Simulation summary

| Compound | Space group | Functional | Result |
|---|---|---|---|
| ReRu | Pmma, no. 51 | r2SCAN | unit cell volume 56.20 Å³; number of formula units Z 2 |
| PbSn3Te4 | Pm-3m, no. 221 | rSCAN | unit cell volume 264.3 Å³; number of atoms in the cell 8 |